1. Sr4Hf2Ta9Fe10Sb11S4 in I-4m2, #119: DFT (r2SCAN) cell volume (Z = 2) 1571 Å³
2. Sr3CaTa2O9 in P-3m1: r2SCANh volume of the conventional unit cell 209.4 Å³, number of atoms in the cell 15, volume per atom 13.96 Å³
3. PbTiO3 in Pm-3m: DFT (LDA) cell volume V 58.56 Å³, number of atoms in the cell 5
4. CdSn2O5 in Cmcm, #63: DFT (PBEsol) unit cell volume 464.1 Å³, number of atoms in the cell 32
5. TbFeSi in P4/nmm, #129: DFT (PBE) conventional cell volume 107.1 Å³, number of atoms in the cell 6
6. Pb8S2Te5Se in P2/m: GFN1-xTB (tight binding) volume of the conventional unit cell 442.1 Å³, number of formula units Z 1
7. Cd2ZnS3 in P3m1, #156: Stillinger-Weber (force field) volume of the conventional unit cell 137.9 Å³, number of formula units Z 1
8. VTa2B2 in P4/mbm: HISS+SOC unit cell volume (Z = 2) 114.7 Å³
9. Ba2AuS2Br in R-3m, #166: MACE-MPA-0 (machine-learned potential) conventional cell volume (hexagonal axes) 680.9 Å³, number of formula units Z 3, volume per atom 37.83 Å³
10. LaPd3 in P63/mmc, #194: DFT (LDA) unit cell volume 279.3 Å³, number of atoms in the cell 16, volume per atom 17.45 Å³
11. Na2LiBe3As3 in C2, #5: r2SCAN+rVV10 unit-cell volume (18 atoms) 319.7 Å³
12. Li3SbS4 in I-43m, #217: DFT (PBEsol) unit cell volume (Z = 2) 306.0 Å³
13. KBr2 in C2/m: DFT (r2SCAN) conventional cell volume (Z = 4) 470.8 Å³
14. Nb3CoPd2Ge3 in Amm2, #38: DFT (PBE) unit cell volume (18 atoms) 279.6 Å³
15. Mg4SSe2Te in Pm: DFT (PBE) volume of the conventional unit cell 220.3 Å³, number of formula units Z 1
16. Mg2PdPtH8 in C2/m, #12: DFT (r2SCAN) unit cell volume (Z = 2) 223.2 Å³, volume per atom 9.299 Å³